A sheet of ZnTiSb2 (R3m) (2 layers) was studied in PET-OMat-S+D3(BJ) (machine-learned potential), where its energy of cleavage equals 0.6 J/m2.
A two-dimensional structure of monoclinic ordered WSe₁.₅S₀.₅ (No. 8) (1 layer) was studied in CHGNet 0.3.0+D3(BJ) (machine-learned potential), where its energy of cleavage equals 0.5 J/m2.
A two-dimensional structure of α-PbO (No. 129) (2 layers) was studied in LDA, where its energy of cleavage equals 0.3 J/m2.
Within LDA, a two-dimensional structure of 2H-WS₂ (No. 194) (3 layers) is found to have an energy of cleavage of 0.2 J/m2.